First-principles data

Crystal	Symmetry	Method	Result
La₂MgSi₂	P4/mbm	r2SCAN	elastic stiffness C11 92.8 GPa; elastic stiffness C12 43.2 GPa; elastic stiffness C13 49.8 GPa; elastic stiffness C33 123 GPa; elastic stiffness C44 66.8 GPa; elastic stiffness C66 59.1 GPa
Zr2Ti3Ge4	P21/c	r2SCAN	elastic stiffness C46 -4.5 GPa